## Mo3Au2 [I4/mmm]
HSE06 results
formation energy from the elements: 0.2 eV atom⁻¹

## NiZn6 [Cmcm]
r2SCAN results
formation energy from the elements: -0.1 eV atom⁻¹

## Ag0.25Cu0.75InSe2 [I-42d], random solid solution
r²SCAN+rVV10 results
formation energy from the elements: -0.5 eV atom⁻¹

## Sc2SbSe [R-3m]
LDA results
formation energy from the elements: -1.4 eV atom⁻¹

## Mo2IrB2 [Pnnm]
r2SCAN results
formation energy from the elements: -0.4 eV atom⁻¹

## CaZrO [P-3m1]
r2SCAN results
formation energy from the elements: -1.9 eV atom⁻¹

## RbLiCdTe2 [I-4m2]
r²SCAN+rVV10 results
formation energy from the elements: -1.0 eV atom⁻¹

## Nb2N3 [P-4m2]
PBEsol results
formation energy from the elements: -1.1 eV atom⁻¹

## NaNbN2 [R-3m]
r2SCAN results
formation energy from the elements: -1.0 eV atom⁻¹

## Ir2PdZn4 [I4/mmm]
r2SCAN results
formation energy from the elements: -0.3 eV atom⁻¹

## AlAsO4 [I41/amd]
HSE06 results
remark: doubtful: it includes the strain energy of another functional's geometry
formation energy from the elements: -1.8 eV atom⁻¹
lab value: AlAsO4 (P3121): formation enthalpy -1431.1 kJ/mol (298.15 K)

## Ba3Mg4Ge4 [Immm]
r2SCAN results
formation energy from the elements: -0.5 eV atom⁻¹